Simulation summary

Task: estimate the HSE06+D3(BJ) result for the (11-20) surface of ordered Mg0.5Zn0.5O [P3m1] (film 4.9 angstroms in thickness).
Answer: E_vac − E_CBM 3.03 eV

Q: What does DFT (LDA) give for a sheet of WTe2 (two layers, turned 180°, Te over a hollow)?
A: The E_vac − E_CBM is 3.89 eV.

Task: estimate the revPBE+D3(BJ) result for a sheet of BiSbSe2Te.
Answer: E_vac − E_CBM 4.43 eV

Task: estimate the HSE03 result for a sheet of CdCl2 (two layers, parallel, Cl over a deeper Cl).
Answer: E_vac − E_CBM 3.85 eV

Q: What does HSEsol give for the (100) surface of Ge3Si2Sn [I-4m2] (4.1 Å film with H-terminated surfaces)?
A: The E_vac − E_CBM is 3.08 eV.

Task: estimate the HSEsol result for the (11-20) surface of Ba2OS [R-3m] (film 8.3 angstroms in thickness).
Answer: E_vac − E_CBM 1.38 eV

As measured, CdTe (zinc blende, F-43m) has a surface electron affinity of 4.3 eV.
Q: What does DFT-PBEsol give for the (11-20) surface of hexagonal CdTe (film 11.7 angstroms in thickness)?
A: The E_vac − E_CBM is 3.91 eV.

Q: What does r²SCAN+D3(BJ) give for an ultrathin sheet of Br4Hf2N4TiZr [Fmm2] (1-layer slab) (remark: doubtful)?
A: The E_vac − E_CBM is 4.89 eV.

Task: estimate the DFT-HSE06 result for the (11-20) surface of Al2HfO6Pb [P-3m1] (film 5.2 angstroms in thickness).
Answer: E_vac − E_CBM 2.38 eV

Q: What does DFT-PBEsol give for the (100) surface of Ga4AlP5 [Imm2] (5.8 Å film)?
A: The E_vac − E_CBM is 5.05 eV.

Task: estimate the HSE06@PBE result for the (100) surface of tetragonal OSZr (film 3.6 angstroms in thickness).
Answer: E_vac − E_CBM 3.72 eV

Q: What does DFT-HSE06 give for the (100) surface of Al2As3Ga [Imm2] (film 8.0 angstroms in thickness)?
A: The E_vac − E_CBM is 3.92 eV.

Task: estimate the HSE06@PBE result for a sheet of PbPTe3 [R-3] (1 layer).
Answer: E_vac − E_CBM 3.80 eV

Q: What does DFT (LDA) give for the (110) surface of Ag4O4W [I4/mmm] (film 9.9 angstroms in thickness)?
A: The E_vac − E_CBM is 4.25 eV.

Task: estimate the DFT-r2SCAN result for the (010) surface of CdMgS4Zn2 [Cm] (film 9.8 angstroms in thickness).
Answer: E_vac − E_CBM 3.47 eV

Q: What does DFT-PBEsol give for the (010) surface of Au2KLiS2 [Amm2] (film 8.8 angstroms in thickness) (remark: doubtful: the cells may differ in a second way, such as a distortion that only some of them made, so their differences needn't come from the stated change)?
A: The E_vac − E_CBM is 2.71 eV.